DFT results

| formula | symmetry | case | theory | remark | result |
|---|---|---|---|---|---|
| AuLaCaTe3 | P21/m, #11 | - | r2SCAN+rVV10 | - | energy above hull (E_hull) 96 meV per atom; cohesive energy Ec 4.33 eV atom⁻¹; theoretical density 6.64 g/cm^3; SOC-corrected formation energy -1.358 eV atom⁻¹ |
| Bi8Te4.5Se4.5 | R-3m, #166 | random solid solution | r2SCAN+rVV10 | - | average Bi–Te nearest-neighbor distance 3.13 Å; average Bi–Se nearest-neighbor distance 3.01 Å |
| NbHfB2 | Amm2, #38 | - | Eliashberg theory (on r2SCAN's linear response, with PBEsol's spin-orbit correction) | - | linear specific heat coefficient γel (r2SCAN, incl. any SOC correction) 4.19 mJ/(mol K²); r2SCAN superconducting critical temperature from the anisotropic Eliashberg equations with any spin–orbit coupling (SOC) correction applied 0.1 K; electron-phonon interaction constant λ 0.33; Tc (iso. Eliashberg, r2SCAN, incl. any SOC correction) 0.0 K; electron–phonon coupling constant times mean square phonon energy (r2SCAN, including any spin–orbit correction) 670 meV²; logarithmically averaged phonon energy ħω_log 32.9 meV |
| CoV6As | Pm-3, #200 | - | r2SCAN + SOC | - | orbital moment μL of Co for spins parallel to the a axis 0.041 μB |
| Al4Y2Sr6O15 | C2, #5 | - | r²SCAN | signs depend on the cell's orientation | electronic contribution to the Pockels coefficient r22 0.21 pm/V; electronic contribution to the Pockels coefficient r41 0.00 pm/V; electronic contribution to the Pockels coefficient r32 -0.08 pm/V; electronic contribution to the Pockels coefficient r61 0.01 pm/V; electronic contribution to the Pockels coefficient r12 0.01 pm/V; electronic contribution to the Pockels coefficient r52 0.00 pm/V |
| Hf | P6/mmm | - | r²SCAN | - | 11 component of the elastic stiffness tensor in Voigt notation 207 GPa; 12 component of the elastic stiffness tensor in Voigt notation 75.8 GPa; 13 component of the elastic stiffness tensor in Voigt notation 45.8 GPa; 33 component of the elastic stiffness tensor in Voigt notation 262 GPa; 44 component of the elastic stiffness tensor in Voigt notation 58.0 GPa |
| Ag5Cl2F3 | C2/m | - | r²SCAN | - | energy above hull (E_hull) 4 meV per atom; cohesive energy Ec 2.91 eV atom⁻¹; theoretical density 6.44 g/cm^3 |
| V3TaSe8 | R-3m, #166 | - | r2SCAN+rVV10 | - | fractional change in magnetic moment per fractional change in volume 0.49; B 31.2 GPa |